r²SCAN run on O5 P1 Ta1 in P4/nmm finished: conventional cell volume (14 atoms) = 166.4 Å³, volume per atom = 11.89 Å³
r²SCAN run on Al2 Cu3 Ni1 O6 in C2/m finished: conventional cell volume = 242.4 Å³, number of formula units Z = 2
r2SCAN+SOC run on LaNiSb2 in P4/nmm finished: conventional cell volume (8 atoms) = 197.1 Å³
PET-OMat-S (machine-learned potential) run on Li1 Na1 O2 Zn1 in P3m1 finished: conventional cell volume = 56.36 Å³, number of formula units Z = 1
PBE run on Ge1 O8 Si2 Sn1 in C2 finished: conventional cell volume = 390.3 Å³, number of formula units Z = 2, volume per atom = 16.26 Å³
HSE12s run on Al3 Ni1 Ru2 in P4/mmm finished: conventional cell volume = 75.96 Å³, number of formula units Z = 1
r2SCAN+rVV10 run on Cr2 Rb5 S6 in C2/c finished: conventional cell volume = 1676 Å³, number of formula units Z = 4
HSEsol run on Ga4 Sc1 Ta2 in I4/mmm finished: conventional cell volume (Z = 2) = 235.0 Å³
r2SCAN+rVV10 run on chalcopyrite BeSiAs2 in I-42d finished: conventional cell volume (Z = 4) = 300.6 Å³
r2SCAN+SOC run on HgBiSbF8 in Cm finished: conventional cell volume = 353.6 Å³, number of atoms in the cell = 22, volume per atom = 16.07 Å³
PBE+D3 run on Ge1 P4 Rb4 S12 in C2/c finished: conventional cell volume (84 atoms) = 2249 Å³
r2SCAN+D3(BJ) run on Hf2 Pt1 Se4 Te2 in Cm finished: conventional cell volume = 463.6 Å³, number of formula units Z = 2
HSE06 run on lanthanum pyrosilicate (La2Si2O7) in C2/m finished: conventional cell volume = 323.1 Å³, number of formula units Z = 2, volume per atom = 14.68 Å³
r²SCAN run on Al5 Au2 Ca1 in Immm finished: conventional cell volume = 301.4 Å³, number of atoms in the cell = 16
HSE06+D3 run on Cd1 I4 Sn1 in R-3m finished: conventional cell volume (hexagonal axes) = 1306 Å³, number of formula units Z = 6
AM05 run on NaMgF3 in Pnma finished: conventional cell volume = 231.2 Å³, number of atoms in the cell = 20